Computed values

Task: estimate the r2SCAN result for RhWV4 in C2/m, monoclinic.
Answer: elastic constant (C11) 386 GPa, elastic constant (C12) 169 GPa, elastic constant (C13) 157 GPa, elastic constant (C22) 377 GPa, elastic constant (C23) 168 GPa and elastic constant (C33) 396 GPa

Task: estimate the HSE06 result for Ba(O2)F in Cm.
Answer: calculated band gap 2.1 eV

Task: estimate the r²SCAN+rVV10 result for NpCeBa2S6 in P2_1/c, monoclinic.
Answer: energy above hull 8 meV/atom, cohesive energy 5.41 eV/atom, density 5.01 g/cm³ and formation energy with spin-orbit coupling -2.198 eV/atom

Task: estimate the r2SCAN result for FeLaSiN in P4/nmm, tetragonal.
Answer: unscreened plasma energy of free electrons 2.88 eV, least unscreened plasma energy over polarisations 2.51 eV, lowest plasmon 14.55 eV, sunlight absorbed by an opaque piece 60 %, daylight through a 10 nm film 37 % and width of hyperbolic range 0.00 eV

Task: estimate the HSE06 result for the 2p3/2 core orbital of aluminum in Al2Ta3C in P4_132, cubic.
Answer: binding energy from the Fermi level 72.62 eV

Q: What does r²SCAN+U give for V2O3F in Cmcm, orthorhombic?
A: The highest phonon frequency is 872 cm-1, the highest longitudinal phonon frequency at gamma is 872 cm-1, the mean phonon frequency is 387 cm-1, the Debye temperature of the mean phonon frequency is 743 K, the widest phonon gap is 0 cm-1 and the zero point energy is 72.0 meV/atom.

Q: What does r2SCAN give for Cu2MgMnS4 in I-42m (at 300 K) (remark: metallic, and in good metals electrons carry most of the heat; the lattice part leaves out scattering by electrons, so may be too high)?
A: The lattice thermal conductivity is 8.4 W/(m K), the isotopically pure lattice thermal conductivity is 8.5 W/(m K), the lattice thermal conductivity in 100 nm grains is 4.3 W/(m K), the lattice thermal diffusivity is 4.3 mm²/s, the isochoric heat capacity is 1.94 MJ/(m³ K) and the heat capacity weighted anharmonic linewidth percent of frequency is 2.2.

Task: estimate the r²SCAN+rVV10 result for RhPoBr in C2/m, monoclinic.
Answer: hole mass (harmonic mean over directions) 0.782 m_e

Q: What does optB86b-vdW give for MoNb3Se8 in Pm, monoclinic?
A: The formation energy is -0.8 eV/atom.

Task: estimate the PBEsol result for AlGaPbS4 in P4/nbm, tetragonal (remark: without LO-TO splitting).
Answer: highest zone-center phonon 470 cm-1

Q: What does r²SCAN+D3(BJ)-ATM+SOC give for AlYCl6 in C2, monoclinic?
A: The calculated smallest direct gap is 5.057 eV.

Task: estimate the r²SCAN+rVV10 result for Y6Sb5S in C2/m, monoclinic.
Answer: resistivity times mean free path along worst axis 41.9 ×10⁻¹⁶ Ω m²

Task: estimate the r2SCAN result for Al3PdNi2Zr3 in P-62m, hexagonal.
Answer: plasma frequency 2.78 eV, rms Fermi velocity 3.51 ×10⁵ m/s, resistivity times mean free path 24.1 ×10⁻¹⁶ Ω m², lowest plasma frequency 1.15 eV, highest plasma frequency 4.52 eV and resistivity times mean free path along best axis 9.46 ×10⁻¹⁶ Ω m²

Task: estimate the r²SCAN+rVV10 result for RuO2 (100) with a Ti (0001) overlayer (remark: this method failed its lab check).
Answer: work of separation 6.76 J/m², work of adhesion (at most twice the metal's surface energy) 4.81 J/m² and contact angle 0 degrees

Q: What does r²SCAN+rVV10 shifted to the HSE06 gap give for C7H5AgN4 in P2_1/c, monoclinic?
A: The refractive index at long wavelengths is 1.89, the electronic permittivity is 3.57, the refractive index at 589 nm is 1.94, the birefringence at long wavelengths is 0.413, the birefringence at 589 nm is 0.464 and the Abbe number is 22.

Task: estimate the r2SCAN result for Sr2CN2F2 in P-3m1, trigonal (+1% uniaxial strain along [1-100]).
Answer: lowest optical phonon at the zone centre (negative if imaginary) 69.28 cm⁻¹